Al₃CuTi₄ (Pmma) by r2SCAN -> DOS at E_F 0.52 per eV per atom
KNa2YSi6O15 (Imma), at 600 K by r2SCAN -> lattice contribution to the thermal conductivity along a within one grain of size 100 nm 1.2 W/m-K, phonon thermal conductivity in the b direction inside one 100 nm grain 1.2 W/m-K, c-axis κ_ph within one 100 nm crystallite 0.93 W/m-K
Ag₅SiTe₆ (C2/m) by r2SCAN+rVV10 -> ε_2^inter(0.5 eV) 98, ε_2^inter(0.75 eV) 64, ε_2^inter(1 eV) 32, ε_2^inter(1.25 eV) 17, ε_2^inter(1.5 eV) 11, ε_2^inter(2 eV) 8.1
ordered EuI₁.₅Br₀.₅ (P3m1) by r2SCAN+rVV10 -> electron effective mass 0.72 m0
In₄Cu₂SbPS₄ (C222) by PBEsol -> average volume per atom 23.6 Å³ per atom
NaSi₆ (Cmcm) by r2SCAN -> real permittivity ε′ at 633 nm 9.6, ε″(633 nm) 4.1
ZrHf₂Te₃S₂Se (Cm) by BEEF-vdW -> average volume per atom 29.7 Å³ per atom
Ag2CoSn3Se8 (R-3m) by r2SCAN -> mean atoms-in-molecules (AIM) basin volume for Ag 23.7 Å³, mean atoms-in-molecules (AIM) basin volume for Co 11.6 Å³, mean atoms-in-molecules (AIM) basin volume for Sn 17.7 Å³, mean atoms-in-molecules (AIM) basin volume for Se 28.7 Å³
Hf₆ScN₈ (Fm-3m) by r2SCAN -> ε_2^inter(0.5 eV) 2.1, ε_2^inter(0.75 eV) 0.44, ε_2^inter(1 eV) 0.19, ε_2^inter(1.25 eV) 0.14, ε_2^inter(1.5 eV) 0.17, ε_2^inter(2 eV) 2.6
Ni₂La₂Si₂C (C2/m) by r2SCAN -> Wulff-shape surface energy Σγ_hkl A_hkl/ΣA_hkl 1.11 J m⁻², Wulff area fraction of the main facet family 28 %, degree of flatness of the equilibrium particle shape 1.42, elongation of the Wulff shape 1.05, ECS sphericity 0.91, formation energy of a 5 nm nanoparticle -0.416 eV atom⁻¹
Mg2AsN3 (Cmc21), at 300 K by r2SCAN -> κ_L 43 W/m-K, k_L (no isotope scattering) 44 W/m-K, lattice thermal conductivity at a grain size of 100 nm 20 W/m-K, lattice contribution to the thermal diffusivity 18 mm²/s, volumetric heat capacity at constant volume 2.39 MJ/(m³ K), anharmonic phonon line width in % of frequency (heat-capacity-weighted average) 0.62
BN(110) [F-43m]/PtO₂(100) [Pnnm] heterostructure, fit 2 by r2SCAN+rVV10 with HSE06 band edges -> VBO (BN relative to PtO₂) -0.282 eV, CBO (BN relative to PtO₂) 3.40 eV